Compound & Symmetry & Case & Functional & Remark & Result & measured \\
\hline
Al4AsSb3 & I-42m & - & DFT-PBEsol & doubtful & direction-averaged optical dielectric constant 11.59; Tr(κ_L)/3 at 300 K 29.14 W/m-K; lattice contribution to the thermal conductivity normal to the c axis at 300 K 30.60 W/m-K; c-axis κ_lat at 300 K 26.23 W/m-K; isotopically pure lattice thermal conductivity κ_pure at 300 K, averaged over x, y and z 29.64 W/m-K; long-wavelength refractive index n_∞ averaged over polarisation directions 3.404 & - \\
orthorhombic Ga2AlBP4 & No. 38 & -4.5% strain along the [010] axis, no transverse cell relaxation & HLE16 & - & direction-averaged optical dielectric constant 8.296; long-wavelength refractive index n_∞ averaged over polarisation directions 2.880 & - \\
rhombohedral CaGaBSnO6 & No. 146 & - & AK13 & - & direction-averaged optical dielectric constant 3.149; long-wavelength refractive index n_∞ averaged over polarisation directions 1.775; n_e − n_o -0.149 & - \\
orthorhombic Bi2GeO5 & No. 36 & - & r2SCAN+D3(BJ) & - & direction-averaged optical dielectric constant 4.835; long-wavelength refractive index n_∞ averaged over polarisation directions 2.199 & - \\
tetragonal PbTa2O6 (lead metatantalate) & No. 123 & - & DFT-PBEsol & - & direction-averaged optical dielectric constant 6.126; long-wavelength refractive index n_∞ averaged over polarisation directions 2.475; n_e − n_o -0.068 & - \\
Cd2MgBeS2Se2 & Pm & - & DFT-r2SCAN & - & direction-averaged optical dielectric constant 5.205; long-wavelength refractive index n_∞ averaged over polarisation directions 2.281 & - \\
SnF3 & Fm-3m & - & DFT-PBEsol & - & direction-averaged optical dielectric constant 2.668; long-wavelength refractive index n_∞ averaged over polarisation directions 1.633; n_e − n_o 0.000; min. optical phonon freq. at Γ (imag. as negative) -36.35 cm⁻¹ & - \\
AgZn2AlS4 & I-42m & - & r2SCAN+D3(BJ) & - & direction-averaged optical dielectric constant 5.422; long-wavelength refractive index n_∞ averaged over polarisation directions 2.329; n_e − n_o -0.032 & - \\
rhombohedral Tl3VSe3S & No. 160 & - & DFT-PBEsol & - & direction-averaged optical dielectric constant 9.793; long-wavelength refractive index n_∞ averaged over polarisation directions 3.129 & - \\
scheelite strontium tungstate & No. 88 & - & DFT-PBEsol & - & direction-averaged optical dielectric constant 3.625; long-wavelength refractive index n_∞ averaged over polarisation directions 1.904; n_e − n_o 0.015 & refractive index = 1.8719 (at 589 nm, along c) \\
cubic InF3 (indium fluoride) & No. 221 & using the ScF3 cell parameters & DFT-PBEsol & - & direction-averaged optical dielectric constant 2.100; long-wavelength refractive index n_∞ averaged over polarisation directions 1.449; n_e − n_o 0.000 & unstrained InF3 (R-3c): refractive index = 1.453 (at 589 nm, only one index listed) \\
cubic Au3As & No. 221 & - & DFT-r2SCAN & doubtful & direction-averaged optical dielectric constant 15.54; long-wavelength refractive index n_∞ averaged over polarisation directions 3.942 & - \\
monoclinic Li3H3I2ClBr3 & No. 8 & - & DFT-r2SCAN & - & direction-averaged optical dielectric constant 2.810; long-wavelength refractive index n_∞ averaged over polarisation directions 1.676 & - \\